DFT results

When BaMgAs (P4/nmm) is calculated with DFT-PBE, the mass density is 3.96 g cm⁻³, the E_coh is 2.89 eV atom⁻¹ and the DOS at the Fermi level is 0.62 per eV per atom. When TiP-type HfAs (P63/mmc) is calculated with DFT (r2SCAN), the mass density is 10.65 g cm⁻³, the signed distance to the hull of all other phases (positive above) is -192 meV/atom, the E_coh is 5.77 eV atom⁻¹ and the DOS at the Fermi level is 0.29 per eV per atom. We ran DFT (r2SCAN) on V2IrN (P-6m2) and found that its mass density is 11.37 g cm⁻³, its signed distance to the hull of all other phases (positive above) is 141 meV/atom, its E_coh is 6.15 eV atom⁻¹ and its DOS at the Fermi level is 0.67 per eV per atom. When Ba2PbTeO6 (R-3) is calculated with DFT (r2SCAN), the mass density is 7.21 g cm⁻³, the signed distance to the hull of all other phases (positive above) is -23 meV/atom and the E_coh is 4.73 eV atom⁻¹. We ran DFT-PBE on RbSr(CO3)F (P-6m2) and found that its mass density is 3.47 g cm⁻³, its signed distance to the hull of all other phases (positive above) is -19 meV/atom and its E_coh is 5.40 eV atom⁻¹. When face-centered tetragonal indium is calculated with DFT-PBEsol, the mass density is 7.442 g cm⁻³ and the average nearest-neighbor distance is 3.278 Å. As measured, it has a density of 7.31 g/cm³ (A6, 298 K). When LaNi2Si2 (I4/mmm) is calculated with DFT (r2SCAN), the mass density is 6.37 g cm⁻³, the signed distance to the hull of all other phases (positive above) is -18 meV/atom, the E_coh is 5.29 eV atom⁻¹ and the DOS at the Fermi level is 0.71 per eV per atom. When ErReSi3 (P63/mmc) is calculated with DFT (r2SCAN), the mass density is 8.58 g cm⁻³, the signed distance to the hull of all other phases (positive above) is 168 meV/atom and the DOS at the Fermi level is 0.50 per eV per atom. We ran DFT-PBEsol on Sr2BeCrN4 (Cmc21) and found that its mass density is 4.63 g cm⁻³. We ran DFT (r2SCAN) on barium hexafluorostannate (BaSnF6) (R-3m) and found that its mass density is 5.08 g cm⁻³ and its E_coh is 4.69 eV atom⁻¹. We ran r2SCAN+rVV10 on ordered K0.4Na1.6O (R-3m) and found that its mass density is 2.41 g cm⁻³, its signed distance to the hull of all other phases (positive above) is 30 meV/atom and its E_coh is 3.00 eV atom⁻¹. When BaAlReO6 (P312) (spin polarization neglected) is calculated with DFT (r2SCAN), the mass density is 5.82 g cm⁻³ and the E_coh is 5.92 eV atom⁻¹. We ran DFT (r2SCAN) on KAgS (Cmcm) and found that its mass density is 3.71 g cm⁻³, its signed distance to the hull of all other phases (positive above) is 11 meV/atom and its E_coh is 3.02 eV atom⁻¹. We ran r2SCAN+D4 on ordered PBr0.5Cl3.5 (P21) and found that its mass density is 2.31 g cm⁻³. We ran r2SCAN+U on MnCrO3 (R3) and found that its mass density is 5.19 g cm⁻³. We ran DFT-PBEsol on Al3BN4 (P-43m) and found that its mass density is 3.322 g cm⁻³, its average nearest-neighbor distance is 1.735 Å, its length of lattice vector a is 4.196 Å, its mean bond length at the B site for 4-fold coordination is 1.649 Å and its mean bond length at the Al site for 4-fold coordination is 1.879 Å.